Computed values

NaZnF3 (space group Pnma) / r2SCAN / unit cell volume (20 atoms): 230.8 Å³
AgAl5MoNb (space group Pmm2, orthorhombic) / PBEsol / unit cell volume: 123.9 Å³ / number of atoms in the cell: 8
B32Co3Mn5 (space group P2/m, monoclinic) / r2SCAN / volume of the unit cell: 287.6 Å³ / number of formula units Z: 1
BaPd (space group Cmcm, orthorhombic) / vdW-DF2 / unit-cell volume (Z = 4): 274.2 Å³ / volume per atom: 34.28 Å³
Cu4S16Sc10Se4Tl5 (space group P2/m, monoclinic) / r2SCAN+rVV10 / unit-cell volume (Z = 1): 842.8 Å³ / volume per atom: 21.61 Å³
Ni3Ti2 (space group C2/m, monoclinic) / r2SCAN / volume of the conventional unit cell: 125.2 Å³ / number of formula units Z: 2
AgMg23W7TcO48 (space group P1) / r2SCANh / unit cell volume: 816.0 Å³ / number of formula units Z: 1 / volume per atom: 10.20 Å³
AlLa2Se5 (space group Cm, monoclinic) / r2SCAN+rVV10 / unit-cell volume (Z = 8): 1734 Å³
CuFSSr (space group P4/nmm, tetragonal) / rev-vdW-DF2 / volume of the unit cell: 133.8 Å³ / number of formula units Z: 2
BaO6Te2 (space group Cmcm, orthorhombic) / r2SCAN+rVV10 / volume of the conventional unit cell: 521.3 Å³ / number of atoms in the cell: 36
gamma-MoC (space group P-6m2) / HSE06 / unit cell volume: 20.24 Å³ / number of formula units Z: 1 / volume per atom: 10.12 Å³
InTe (space group C2/m) / PET-OMAD-S+D3(BJ) (machine-learned potential) (remark: doubtful: it relaxed to a cell whose proportions differ from the given one's by over 8%) / conventional cell volume (8 atoms): 221.0 Å³
Mn2NbTi6 (space group C2/m, monoclinic) / r2SCAN / unit-cell volume: 278.6 Å³ / number of formula units Z: 2
PdPtSn (space group P21/m) / r2SCAN / volume of the unit cell: 105.3 Å³ / number of atoms in the cell: 6
GeSi2Sn (space group Cm, monoclinic) / HSE06 / unit cell volume: 399.8 Å³ / number of formula units Z: 4
γ-Ni / PBE / unit cell volume: 43.47 Å³ / number of atoms in the cell: 4
D022 Al3Hf (space group I4/mmm, tetragonal) / r2SCAN / volume of the conventional unit cell (8 atoms): 136.2 Å³
C2SnZnZr4 (space group P-6m2, hexagonal) / PET-OMat-S (machine-learned potential) / cell volume V (Z = 1): 141.4 Å³
Ca3Al2Se6 (space group R3) / PBEsol / unit-cell volume (hexagonal axes): 912.9 Å³ / number of formula units Z: 3 / volume per atom: 27.66 Å³
HfLu2MgO6 (space group R3, rhombohedral) / SevenNet-l3i5 (machine-learned potential) / conventional cell volume (hexagonal axes): 378.4 Å³ / number of atoms in the cell: 30 / volume per atom: 12.61 Å³
Ca2CdAsSb (space group Cmc21) / PET-MAD-S 1.6 (machine-learned potential) / unit cell volume (Z = 4): 555.5 Å³
MoAlB MAB phase (space group Cmcm) / PBE / cell volume V: 140.5 Å³ / number of formula units Z: 4 / volume per atom: 11.71 Å³
CNRuTi3 (space group Amm2, orthorhombic) / HSE06 / conventional cell volume (Z = 2): 144.4 Å³
Ge3Os2Ta3V (space group Ima2, orthorhombic) / r2SCAN / unit cell volume: 549.7 Å³ / number of atoms in the cell: 36